TiSi2 (021) (Cmcm) covered by cubic La (110), coincidence cell 3 by r2SCAN+rVV10 -> work of separation 2.95 J/m², d_min (film–substrate) 2.90 Å, Φ(La) − Φ(TiSi2) -1.98 eV
RbSmS2 (0001) covered by LaSeF (0001) by r2SCAN+rVV10 -> work of separation 1.15 J/m², d_min (film–substrate) 2.57 Å, interface dipole 3.13 eV
IrAs3 (100) covered by NbRh3 (100) by r2SCAN+rVV10 (remark: this method failed a lab check: work of separation) -> work of separation 3.24 J/m²
ZrO2 (210) (polar orthorhombic hafnia type) covered by RuAl (110) by r2SCAN+rVV10 (remark: this method failed a lab check: a work of adhesion's change between two substrates) -> work of separation 1.48 J/m², W_adh (upper limit 2 × metal surface energy) 1.48 J/m², contact angle (CA) 117 degrees
lithiophosphate-structured Li3PO4 (110) covered by Os (0001) by r2SCAN+rVV10 (remark: this method failed a lab check: a work of adhesion's change between two substrates) -> work of separation 0.72 J/m², W_adh (upper limit 2 × metal surface energy) 0.72 J/m², contact angle (CA) 143 degrees
GaSb (110) covered by InGaAs2 (100) [zincblende (110)] by r2SCAN+rVV10 -> work of separation 1.46 J/m², closest approach of atoms across the junction 2.46 Å, interface dipole 0.17 eV
MgTa2O6 (101) covered by rhombohedral Al2O3 (01-12) by r2SCAN+rVV10 -> work of separation 1.65 J/m², d_min (film–substrate) 1.77 Å, interface dipole -1.30 eV
BaMg2As2 (0001) covered by CuAlS2 (110) by r2SCAN+rVV10 -> work of separation 0.90 J/m², d_min (film–substrate) 2.36 Å, interface dipole 1.74 eV
Al-terminated 211 MAX-structured V2AlC (0001) covered by Cu3Au (111) by r2SCAN+rVV10 -> work of separation 3.16 J/m², W_adh (upper limit 2 × metal surface energy) 3.16 J/m², contact angle (CA) 20 degrees, separation between the metal and substrate slabs 2.17 Å
PdCu3 (110) covered by NiAl (110) by r2SCAN+rVV10 -> work of separation 3.37 J/m², d_min (film–substrate) 2.41 Å, Φ(NiAl) − Φ(PdCu3) 0.523 eV
SnTe (110) covered by Pd16S7 (110) by r2SCAN+rVV10 (remark: this method failed a lab check: work of separation) -> work of separation 1.78 J/m²
Mg2PN3 (100) covered by Mn3Ga (112) by r2SCAN+rVV10 (remark: this method failed a lab check: work of separation) -> work of separation 1.46 J/m²
Pt2Si (112) covered by Bi (0001) by r2SCAN+rVV10 -> work of separation 1.16 J/m², d_min (film–substrate) 2.74 Å, Φ(Bi) − Φ(Pt2Si) -1.12 eV
R-3m CdCN2(01-12) on Pc Ag2ZnSiO4(010) by r2SCAN+rVV10 -> work of separation 1.16 J/m², d_min (film–substrate) 2.05 Å, interface dipole -0.65 eV
Mn5Si3-structured Ti5Si3 (10−10) covered by Pt (001) by r2SCAN+rVV10 (remark: this method failed its lab check) -> work of separation 5.42 J/m², W_adh (upper limit 2 × metal surface energy) 5.00 J/m², contact angle (CA) 0 degrees
MgCl2 (0001) covered by KYS2 (10-14) by r2SCAN+rVV10 -> work of separation 0.194 J/m², d_min (film–substrate) 3.28 Å, interface dipole 0.230 eV